Computed values

## film of WB₂ on InGaAs₂(001)
DFT (r2SCAN) results
interface energy: 1.87 J/m²

## Y3Si5 on c-BN(110)
DFT (r2SCAN) results
interface energy: 1.85 J/m²

## film of Nb₃Os on 3C-SiC(100)
DFT (r2SCAN) results
interface energy: 2.26 J/m²

## Y3Si5 on Si(001), with segregated S
DFT (r2SCAN) results
interface energy: 0.59 J/m²

## Pt3Pb on 6H-SiC(0001)
DFT (r2SCAN) results
interface energy: -0.08 J/m²

## Zr3In on InP(001)
DFT (r2SCAN) results
interface energy: -0.99 J/m²

## Ag3Sn on GaN(000-1)
DFT (r2SCAN) results
interface energy: 1.35 J/m²

## Cu3Se2 on Ge(110)
DFT (r2SCAN) results
interface energy: 0.57 J/m²

## HfOs on GaP(110)
DFT (r2SCAN) results
interface energy: 0.83 J/m²

## film of V₃Si on 6H-SiC(0001)
DFT (r2SCAN) results
interface energy: 2.15 J/m²

## film of ErAu on Ge(110)
DFT (r2SCAN) results
interface energy: 0.33 J/m²

## HfB2 on AlGaAs2(001)
DFT (r2SCAN) results
interface energy: 1.62 J/m²

## film of Ni₃Si on Si(110), with B segregated at the interface
DFT (r2SCAN) results
interface energy: 0.64 J/m²

## film of NbPtSi on 3C-SiC(110)
DFT (r2SCAN) results
interface energy: 2.41 J/m²

## film of YNi₃ on 4H-SiC(0001)
DFT (r2SCAN) results
interface energy: 1.00 J/m²